DFT results

r²SCAN run on Y3SiO in Pnma finished: resistivity times mean free path along worst axis = 82.4 ×10⁻¹⁶ Ω m², spin polarisation of current = 66 %